{"compound": "Hg0.25Mg0.75S0.0625Se0.9375/In0.5Al0.4375Ga0.0625P0.8125Sb0.1875 heterostructure, pseudomorphic on Zn0.1875Mg0.8125Se(110)", "method": "HSE06 with spin–orbit coupling", "hole barrier from the first layer into the second [eV]": -1.029, "calculated first layer's gap [eV]": 2.206, "calculated second layer's gap [eV]": 1.595}
{"compound": "barium stannate/Sr0.5Ca0.5Zr0.75Hf0.25O3 heterostructure, pseudomorphic on BaSnO3(001)", "method": "a dielectric-dependent hybrid with spin–orbit coupling", "hole barrier from the first layer into the second [eV]": -0.034, "calculated first layer's gap [eV]": 3.031, "calculated second layer's gap [eV]": 6.009}
{"compound": "Ca0.5Pb0.5ZrO3/strontium zirconate heterostructure, pseudomorphic on Ca0.5Pb0.5ZrO3(001)", "method": "a dielectric-dependent hybrid with spin–orbit coupling", "hole barrier from the first layer into the second [eV]": 1.494, "calculated first layer's gap [eV]": 4.344, "calculated second layer's gap [eV]": 5.912}
{"compound": "SrTiO3/CaHfO3 on SrTiO3(001)", "method": "a dielectric-dependent hybrid with spin–orbit coupling", "hole barrier from the first layer into the second [eV]": 0.673, "calculated first layer's gap [eV]": 3.45, "calculated second layer's gap [eV]": 6.71}
{"compound": "AlGaN (62.5% Al)/InAlN (12.5% In) heterostructure, pseudomorphic on AlN(0001)", "method": "HSE06 with spin–orbit coupling", "remark": "this method failed a lab check: barrier for holes", "hole barrier from the first layer into the second [eV]": -0.052}
{"compound": "CdMgS (31.25% Cd)/In0.0625Al0.4375Ga0.5As0.8125P0.1875 heterostructure, pseudomorphic on Zn0.125Mg0.875S(110)", "method": "HSE06 with spin–orbit coupling", "hole barrier from the first layer into the second [eV]": -1.92, "calculated first layer's gap [eV]": 3.51, "calculated second layer's gap [eV]": 1.88}
{"compound": "PbSnO3/BiSc0.25In0.75O3 on PbSnO3(001)", "method": "a dielectric-dependent hybrid with spin–orbit coupling", "hole barrier from the first layer into the second [eV]": -0.072, "calculated first layer's gap [eV]": 3.003, "calculated second layer's gap [eV]": 3.601}
{"compound": "AlN/Al0.1875Ga0.8125N on AlN(0001)", "method": "HSE06 with spin–orbit coupling", "remark": "this method failed a lab check: barrier for holes", "hole barrier from the first layer into the second [eV]": -0.732}
{"compound": "Al0.6875Ga0.3125N/Al0.4375Ga0.5625N on GaN(0001)", "method": "HSE06 with spin–orbit coupling", "remark": "this method failed a lab check: barrier for holes", "hole barrier from the first layer into the second [eV]": -0.127}
{"compound": "strontium titanate/K0.5Na0.5Ta0.25Nb0.75O3 heterostructure, pseudomorphic on Sr0.5Pb0.5TiO3(001)", "method": "a dielectric-dependent hybrid with spin–orbit coupling", "hole barrier from the first layer into the second [eV]": 0.284, "calculated first layer's gap [eV]": 3.439, "calculated second layer's gap [eV]": 3.250}
{"compound": "Na0.5Ag0.5NbO3/sodium tantalate heterostructure, pseudomorphic on Na0.5Ag0.5NbO3(001)", "method": "a dielectric-dependent hybrid with spin–orbit coupling", "hole barrier from the first layer into the second [eV]": 1.062, "calculated first layer's gap [eV]": 2.486, "calculated second layer's gap [eV]": 4.455}
{"compound": "β-Al0.5In0.5GaO3/β-Al0.75In0.25GaO3 heterostructure, pseudomorphic on β-Al0.75In0.25GaO3(001)", "method": "a dielectric-dependent hybrid with spin–orbit coupling", "remark": "this method failed a lab check: barrier for holes", "hole barrier from the first layer into the second [eV]": 0.197}
{"compound": "barium stannate/LaLu0.75Y0.25O3 heterostructure, pseudomorphic on LaLu0.75Y0.25O3(001)", "method": "a dielectric-dependent hybrid with spin–orbit coupling", "hole barrier from the first layer into the second [eV]": -0.662, "calculated first layer's gap [eV]": 2.676, "calculated second layer's gap [eV]": 6.604}
{"compound": "K0.5Na0.5TaO3/SrTiO3 on K0.5Na0.5TaO3(001)", "method": "a dielectric-dependent hybrid with spin–orbit coupling", "hole barrier from the first layer into the second [eV]": -0.487, "calculated first layer's gap [eV]": 3.946, "calculated second layer's gap [eV]": 3.429}
{"compound": "AlGaN (50% Al)/InAlN (6.25% In) heterostructure, pseudomorphic on AlN(10−10)", "method": "HSE06 with spin–orbit coupling", "remark": "this method failed a lab check: barrier for holes", "hole barrier from the first layer into the second [eV]": 0.284}
{"compound": "BaHf0.75Ti0.25O3/K0.5Ag0.5TaO3 heterostructure, pseudomorphic on NdScO3(001)", "method": "a dielectric-dependent hybrid with spin–orbit coupling", "hole barrier from the first layer into the second [eV]": -0.444, "calculated first layer's gap [eV]": 4.545, "calculated second layer's gap [eV]": 3.565}